Computed values

## BaY(PO4)2 (#12)
r²SCAN results
mean atoms-in-molecules (AIM) basin volume for Ba: 24.5 Å³
mean atoms-in-molecules (AIM) basin volume for Y: 12.7 Å³
mean atoms-in-molecules (AIM) basin volume for P: 2.8 Å³
mean atoms-in-molecules (AIM) basin volume for O: 17.5 Å³

## SrZn3Ti4O12 (#204)
r²SCAN results
average Sr Bader charge: 1.59 e
average Zn Bader charge: 1.38 e
average Ti Bader charge: 2.35 e
average O Bader charge: -1.26 e

## Sc7In3 (#65)
r²SCAN results
modulus of rigidity: 38 GPa
elastic modulus (E): 96 GPa

## V6WCr2 (#2)
r²SCAN results
Cr-projected spin moment magnitude from a calculation with spin-orbit coupling: 1.65 μB

## Ag2Al2Te3S (#5), fluorine replacing tellurium, Wyckoff 2a (0, 0.7, 0), at the chemical potential limit that most favors the defect
r2SCAN+rVV10 with HSE06 band edges results
defect formation energy at mid-gap: 2.17 eV

## RbNa2MnBr6 (P1)
r2SCAN+U+rVV10 results
net magnetic moment μ: 0.4 μ_B/atom

## WIrCu (#129)
PBEsol results
bulk resistivity at room temperature: 15 uOhm cm

## W2RuCo3 (R-3m)
r²SCAN results
remark: doubtful: two programs disagree under PBEsol
largest atomic spin magnetic moment: 1.646 μB